Simulation summary

| crystal | space group | system | expt. | theory | remark | E_surf [J/m²] |
|---|---|---|---|---|---|---|
| orthorhombic TiVP | #62 | (100) surface plane, outermost layer a half-occupied layer of P, subsurface V | - | r2SCAN | - | 2.6 |
| tetragonal Ag8Mg16InGa7Te32 | #121 | (110) surface plane | - | r2SCAN | - | 0.3 |
| Os4ZnAl6Si | P1 | (001) surface | - | r2SCAN | - | 2.1 |
| monoclinic KNaSb2Se4 | #13 | (100) surface plane | - | r2SCAN+rVV10 | - | 0.3 |
| hexagonal CaCd7O8 | #187 | (10-10) surface plane | - | r2SCAN | - | 0.8 |
| orthorhombic NbRhNi | #38 | (010) surface plane, 5.4 Å thick film | - | HSEsol | doubtful: it includes the strain energy of another functional's geometry | 3.0 |
| orthorhombic magnesium heptaboride | #74 | (011) surface plane | - | r2SCAN | - | 2.8 |
| rhombohedral Sr8LaY7Te4S12 | #160 | (10-14) surface plane | - | PBEsol | - | 0.5 |
| triclinic Ba13Ca2 | #2 | (023) surface plane, outermost layer Ba13Ca2, subsurface Ba13Ca2 | - | r2SCAN | - | 0.3 |
| trigonal SrCaZn2Si2 | #164 | (11-20) surface plane, 10.5 Å thick film | - | LDA | doubtful: it includes the strain energy of another functional's geometry | 1.2 |
| farringtonite-type MgCo2(PO4)2 | - | (011) surface plane, outermost layer O, subsurface Co, O, P and O | - | r2SCAN+U | - | 0.7 |
| MgAlVO4 | Imma | (110) surface | - | r2SCAN | - | 1.5 |
| tetragonal MgCdS2 | #115 | (112) surface plane, outermost layer MgCdS2, subsurface MgCdS2 | - | r2SCAN | - | 0.6 |
| orthorhombic europium borohydride | #60 | (010) surface plane, outermost layer 2 H, subsurface Eu | - | r2SCAN | - | 0.2 |
| trigonal Y3C2 | #164 | (11-20) surface plane, 5.4 Å thick film | - | SG4 | doubtful: it includes the strain energy of another functional's geometry | 1.7 |
| alpha-Al2O3 | R-3c | (0001) surface, ending in Al over 3 O | Al2O3 (R-3c): mean surface energy = 1 J/m² (from equilibrium with liquid nickel, sessile drop) | r2SCAN | - | 1.9 |
| Ta4NiB | P4/nbm | (332) surface, no spin | - | r2SCAN | - | 2.9 |
| monoclinic Y2Mn4C5 | #12 | (20-3) surface plane | - | r2SCAN | - | 1.6 |
| orthorhombic Sc3MnC3 | #63 | (001) surface plane, 11.7 Å thick film | - | PBEsol | - | 1.5 |
| reidite-type hafnium(IV) silicate | - | (101) surface plane, outermost layer HfO, subsurface O | - | r2SCAN | - | 1.8 |
| MgAgCuIn | F-43m | (110) surface, 6.9 Å film | - | HSE06 | doubtful: it includes the strain energy of another functional's geometry | 0.8 |
| trigonal Cr5Si | #164 | (10-12) surface plane | - | r2SCAN | - | 2.2 |
| triclinic boron trisulfide | #1 | (100) surface plane | - | r2SCAN | - | 0.1 |
| HgAlI4 | P-1 | (101) surface | - | r2SCAN+rVV10 | - | 0.1 |
| monoclinic Y2RhSi2 | #12 | (010) surface plane, 4.2 Å thick film | - | r2SCAN | - | 1.7 |
| tetragonal Mo3Co4ZnGe4 | #121 | (110) surface plane, non-spin-polarized | - | r2SCAN+rVV10 | may be polar | 2.7 |
| trigonal TaNbC | #156 | (0001) surface plane | - | r2SCAN | - | 2.9 |
| β-HfMo2O8 | C2/c | (001) surface, ending in O over O and O | - | r2SCAN | - | 0.6 |
| ZrCuSiAs-type LaZnAsO | #129 | (102) surface plane | - | r2SCAN+rVV10 | - | 0.8 |
| tetragonal NdCoGaH | #129 | (102) surface plane | - | r2SCAN | - | 1.2 |
| tetragonal BaLa2ZnTe5 | #140 | (213) surface plane | - | r2SCAN | - | 0.4 |
| tetragonal Cu2IrWRe2S8 | #121 | (211) surface plane | - | r2SCAN | perhaps lowered by a distortion | 1.1 |